Computed values

Crystal, Symmetry, Theory, Remark, Result
WVP2Br2, "P-6m2, hexagonal", rev-vdW-DF2, doubtful, conventional cell volume 111.7 Å³; number of atoms in the cell 6; volume per atom 18.61 Å³
Rb2U3O8(SeO3)2, "P-1, triclinic", r2SCAN meta-GGA, -, conventional cell volume (Z = 1) 389.3 Å³
MgMoN2, "P-6m2, hexagonal", r2SCAN meta-GGA, -, conventional cell volume (16 atoms) 160.0 Å³
Al4SiC4, "P63mc, hexagonal", r2SCAN meta-GGA, -, conventional cell volume (18 atoms) 201.8 Å³; volume per atom 11.21 Å³
ScInAlN3, "Imm2, orthorhombic", DFT (PBEsol), -, conventional cell volume (12 atoms) 129.3 Å³
LiBeAs, P4/nmm, PBEsol+D3(BJ), -, conventional cell volume (Z = 2) 81.24 Å³; volume per atom 13.54 Å³
Rb3Ti8O8N4, "P-3m1, trigonal", r2SCAN meta-GGA, -, conventional cell volume (Z = 1) 286.3 Å³
Rb4NCl, "C2/m, monoclinic", DFT-LDA, doubtful: it relaxed to a cell whose proportions differ from the given one's by over 8%, conventional cell volume (Z = 2) 475.9 Å³; volume per atom 39.66 Å³
tetragonal YC2, I4/mmm, DFT (PBEsol), -, conventional cell volume (Z = 2) 80.77 Å³; volume per atom 13.46 Å³
BaAg2TlSe4, I-42m, r2SCAN meta-GGA, -, conventional cell volume (16 atoms) 445.0 Å³
Zr3Ti4N7, R3m, MACE-MPA-0 (machine-learned potential), -, "conventional cell volume (hexagonal axes, Z = 3) 450.0 Å³"
LiZnAsS4, "I-4, tetragonal", r2SCAN meta-GGA, -, conventional cell volume (Z = 2) 312.6 Å³